Computed values

r2SCAN+rVV10 gives rock-salt cadmium telluride a magnetic moment of 0.00 μB per formula unit.
r2SCAN+D4 gives triclinic ZrNbI5 [#1] a magnetic moment of 0.00 μB per formula unit.
r2SCAN+rVV10 gives rhombohedral Y2MnFe [#160] a magnetic moment of 0.54 μB per formula unit.
r²SCAN gives tetragonal TiMnH [#123] a magnetic moment of 0.00 μB per formula unit.
r²SCAN predicts that tetragonal Mn3Fe3PtNi [#99] (remark: another spin order may be lower) has a magnetic moment of 21.11 μB per formula unit.
GGA-PBEsol predicts that tetragonal MnFe3Ga4 [#123] (remark: another spin order may be lower) has a magnetic moment of 3.72 μB per formula unit.
MS2 predicts that rhombohedral LiCrSe2 [#166] (remark: other calculations of this phase find no net moment) has a magnetic moment of 3.0 μB per formula unit.
r²SCAN gives ThMnSi2 [Cmcm] a magnetic moment of 0.00 μB per formula unit.